First-principles data

Crystal, Symmetry, Functional, Result
potassium cuprate(III), "Cmcm, orthorhombic", PBEsol, conventional cell volume (16 atoms) 277.2 Å³
ScSiTe3, "P-31m, trigonal", HSE06+D3, conventional cell volume 309.0 Å³; number of formula units Z 2; volume per atom 30.90 Å³
YAlN2, "R3m, rhombohedral", PBE, conventional cell volume (hexagonal axes) 173.1 Å³; number of formula units Z 3
Zr2TaRh, "Cmmm, orthorhombic", r²SCAN+D3(BJ), conventional cell volume (Z = 2) 149.1 Å³
Zr6CSb, "R-3, rhombohedral", PBEsol, "conventional cell volume (hexagonal axes, Z = 3) 486.0 Å³; volume per atom 20.25 Å³"
RuSi2, "Fm-3m, cubic", MS2, conventional cell volume (Z = 4) 180.9 Å³; volume per atom 15.07 Å³
CaCoRuGe2, "I-4m2, tetragonal", MACE-MPA-0 (machine-learned potential), conventional cell volume 175.9 Å³; number of atoms in the cell 10; volume per atom 17.59 Å³
CaBe2Sb2, P-3m1, r²SCAN+rVV10, conventional cell volume (5 atoms) 109.7 Å³
NbMoS2Se2, "R3m, rhombohedral", GFN1-xTB (tight binding), "conventional cell volume (hexagonal axes, Z = 3) 318.7 Å³"
Ca4Ag2BiSbS8, "C2/m, monoclinic", PET-OMAD-S (machine-learned potential), conventional cell volume 697.0 Å³; number of formula units Z 2
Ag2PbTeSe2, Cmc21, HSE06+D3, conventional cell volume 699.8 Å³; number of atoms in the cell 24; volume per atom 29.16 Å³
FrAg2CuTe2, "C2/m, monoclinic", HSE06, conventional cell volume 489.7 Å³; number of atoms in the cell 12; volume per atom 40.81 Å³